Calculated properties

Y2Pd3GaSi4 (P-4m2, #115) by r2SCAN meta-GGA → unscreened Drude plasma energy 4.57 eV, lowest principal unscreened plasma frequency 3.39 eV, lowest plasmon excitation energy 16.50 eV, solar-weighted absorptance of an optically thick sample 46 %, visible light transmittance of a 10 nm film 26 %, spectral width of the indefinite-permittivity range 0.00 eV
Mg(0001) on V-ended VB2(0001) (aluminium diboride structure) by r2SCAN+rVV10 → ideal work of separation 2.76 J/m2, W_ad (capped at 2γ_metal) 1.33 J/m2, wetting angle θ 0 deg, equilibrium interfacial distance d_0 2.40 angstrom